We ran PBEsol+DMFT on a Ni3GeSe4(100) slab (No. 121) (slab thickness = 5.4 Å) and found that its γ is 18.576 mJ/(mol K²). When a CrMn2Si(110) slab (No. 123) (slab thickness = 3.9 Å) is calculated with PBEsol+DMFT, the γ is 39.768 mJ/(mol K²). When MoPt2Ni (No. 123) is calculated with PBEsol+DMFT, the γ is 22.748 mJ/(mol K²). When MoMn2Si (No. 12) is calculated with PBEsol+DMFT, the γ is 5.100 mJ/(mol K²). When MnIr3 (No. 221) is calculated with PBEsol+DMFT, the γ is 29.580 mJ/(mol K²). We ran PBEsol+DMFT on TiLi (P4/nmm) and found that its γ is 5.320 mJ/(mol K²). We ran PBEsol+DMFT on Ni3Sb (No. 221) and found that its γ is 15.256 mJ/(mol K²). When HfZrMn2Fe2P4 (No. 21) is calculated with PBEsol+DMFT, the γ is 16.90 mJ/(mol K²). We ran PBEsol+DMFT on HfTiVSe6 (Cm) and found that its γ is 32.670 mJ/(mol K²). We ran PBEsol+DMFT on a Ta5Fe(110) slab (No. 123) (slab thickness = 6.7 Å) and found that its γ is 23.928 mJ/(mol K²). When MoAu3 (No. 139) is calculated with PBEsol+DMFT, the γ is 20.652 mJ/(mol K²). When C15 LaRh2 is calculated with PBEsol+DMFT, the γ is 3.783 mJ/(mol K²). In experiments on LaRh2 (Fd-3m), the Sommerfeld coefficient is 6.39 mJ/(mol K²). When TiPt5P (No. 123) (biaxially strained by +1% in the (001) plane) is calculated with PBEsol+DMFT, the γ is 12.383 mJ/(mol K²). We ran PBEsol+DMFT on TbFe4Au (No. 216) and found that its γ is 183.36 mJ/(mol K²). We ran PBEsol+DMFT on PdAu5 (No. 65) (lattice parameters set to NiAu5 values) and found that its γ is 4.326 mJ/(mol K²). We ran PBEsol+DMFT on Hf2CrMn3 (R-3m) (-0.75% uniaxial strain along [1-100]) and found that its γ is 52.464 mJ/(mol K²).